First-principles data

Within HSE06, CdAs2 (space group I4_122, tetragonal) is found to have a volume of the conventional unit cell of 305.9 Å³, a number of atoms in the cell of 12 and a volume per atom of 25.49 Å³.
Within PBEsol, half-Heusler YAuSn (space group F-43m) is found to have a volume of the conventional unit cell of 292.3 Å³ and a number of atoms in the cell of 12.
Within r2SCAN+D3(BJ), S (space group P3_121, trigonal) is found to have a volume of the conventional unit cell of 74.45 Å³, a number of atoms in the cell of 3 and a volume per atom of 24.82 Å³.
Al2S2Se (space group Imm2) was studied in PBEsol, where its volume of the conventional unit cell equals 222.3 Å³ and its number of atoms in the cell equals 10.